## Mn₂Zr₂Si₂C [C2/m]
r2SCAN meta-GGA results
elastic constant (C11): 298 GPa
elastic constant (C12): 106 GPa
elastic constant (C13): 51.8 GPa
elastic constant (C22): 281 GPa
elastic constant (C23): 133 GPa
elastic constant (C33): 282 GPa

## NdKTe₂ [R3̄m], at a temperature of 300 K
r²SCAN+rVV10 results
median free path (heat carriers): 20 nm
median speed (heat carriers): 1.4 km/s
median lifetime (heat carriers): 13 ps

## TlPdHo [P6̄2m]
r2SCAN meta-GGA results
wavelength (dip in reflectance): 450 nm
reflectance (dip in reflectance): 44 %

## Sn₃InIr₄Y₂ [P4̄m2], 193Ir Mössbauer resonance
r2SCAN meta-GGA results
mean isomer shift against Ir metal: -0.26 mm/s

## BaAg2SiSe2S2 [C2]
r²SCAN+rVV10 results
elastic constant (C46): -4.9 GPa

## Ni₃NbP₃ [Amm2]
r²SCAN+rVV10 results
volume: 13 Å³/atom

## Ga₂Pt₂LaCa [P3̄m1]
r2SCAN meta-GGA results
unscreened plasma energy of free electrons: 4.87 eV
least unscreened plasma energy over polarisations: 3.54 eV
lowest plasmon: 12.65 eV
plasmonic quality −ε1/ε2 at 633 nm: 0.66
sunlight absorbed by an opaque piece: 38 %
daylight through a 10 nm film: 46 %

## CuGa2RhS5 [P1]
r2SCAN meta-GGA results
density: 4.42 g/cm³
energy above competing phases: -14 meV/atom
cohesive energy: 4.04 eV/atom

## GeO [P4/nmm]
rVV10 results
theoretical band gap: 1.8 eV

## MnNbTaB₄ [Imm2]
r2SCAN meta-GGA results
interband ε2 (0.5 eV): 47
interband ε2 (0.75 eV): 47
interband ε2 (1 eV): 45
interband ε2 (1.25 eV): 34
interband ε2 (1.5 eV): 27
interband ε2 (2 eV): 21

## ordered Ga₀.₄Al₀.₆ [R3̄m]
r2SCAN meta-GGA results
resistivity times mean free path along worst axis: 5.78 ×10⁻¹⁶ Ω m²

## Mo₃Ta₅ [Cmmm]
GGA-PBEsol results
lowest optical phonon at the zone centre (negative if imaginary): 96.43 cm⁻¹
electron-phonon coupling constant λ: 0.477
electrons' mean free path at 300 K: 7.604 nm

## InAlB2SbP3 [Pmm2]
r2SCAN meta-GGA results
density of states within about 0.4 eV of the Fermi level: 0.148 states/eV per atom
highest zone-centre vibration of the computed cell: 647.6 cm⁻¹
energy of mixing from InAlB2P4 and InAlB2Sb4 in the Pmm2 structure: 36.40 meV/atom

## silica(100) [P4₁2₁2]/orthorhombic ScAlN₂(110) [wurtzite (10-10)] interface
r²SCAN+rVV10 results
shortest distance across: 1.71 Å

## SrAg₂Rb₂Br₆ [C2/m]
r²SCAN+rVV10 results
electrons per atom (filled shells, Rb 4p): 6.0
band centre from the valence band top (filled shells, Rb 4p): -9.83 eV
electrons per atom (filled shells, Ag 4d): 9.9
band centre from the valence band top (filled shells, Ag 4d): -2.31 eV
electrons per atom (filled shells, Br 4p): 5.7
band centre from the valence band top (filled shells, Br 4p): -1.77 eV

## BiYO₃ [R3c], N_{O} defect, at the chemical potential limit most favorable to the defect
r²SCAN with HSE06 band edges results
remark: further charges may be stable
formation energy with Fermi level in mid gap: 2.85 eV